First-principles data

Compound	Symmetry	Case	Theory	Remark	Result
Mo6Co7	R-3m	-	r²SCAN	-	net magnetization 0.89 μ_B/atom
SrIr₂O₆	#162	-	MACE-MPA-0 (machine-learned potential)	without LO-TO splitting	highest optical phonon frequency at Γ 568 cm^-1
NaSn₄Se₈	#164	(0001) face	r²SCAN+rVV10	-	surface formation energy 0.20 J/m^2
ScAg₄	#139	-	r²SCAN	-	C_abs/V of a small sphere in water (400–700 nm) 19 μm²/μm³; C_abs/V of a small sphere in water (700–1350 nm) 6.1 μm²/μm³
AlMo₄Se₈	#216	-	r²SCAN	-	average volume of aluminum atoms by Bader partitioning 6.5 Å³; average volume of molybdenum atoms by Bader partitioning 14.2 Å³; average volume of selenium atoms by Bader partitioning 25.7 Å³
SrNi2Ga2	I4/mmm	on the lattice of SrNi2Si2	HSE	-	electronic DOS in a window of about ±0.2 eV centered on the Fermi energy 0.578 states/eV per atom
Ba₃FeUSe₆	#167	-	r²SCAN+rVV10 shifted to the HSE06 gap	-	RI at 589 nm (polarization ⊥ c) 2.60; refractive index along the c axis at 589 nm 3.64
Ti₂Co₃Al	#123	-2.25% biaxial strain in the (001) plane, other dimensions held	PBEsol+DMFT	-	largest long-lived d-shell local moment in the paramagnetic state 0.452 μ_B; maximum instantaneous local moment of a d shell 1.611 μ_B; quasiparticle mass enhancement factor m*/m_b 1.522